amorphous Si53Sr40Sc7 oxide by r2SCAN meta-GGA (remark: a learned potential made the glass) → per-atom formation energy -3.165 eV/atom
Si0.77La0.23OxNy glass (N/(N+O) = 0.23) by r2SCAN meta-GGA (remark: a learned potential made the glass) → per-atom formation energy -2.622 eV/atom
amorphous Si52Y25Sr23 oxynitride with 5% N by r2SCAN meta-GGA (remark: a learned potential made the glass) → per-atom formation energy -3.177 eV/atom
Si0.54La0.38Sc0.08OxNy glass (N/(N+O) = 0.22) by r2SCAN meta-GGA (remark: a learned potential made the glass) → per-atom formation energy -2.862 eV/atom
Si0.72La0.23Al0.05OxNy glass (N/(N+O) = 0.31) by r2SCAN meta-GGA (remark: a learned potential made the glass) → per-atom formation energy -2.477 eV/atom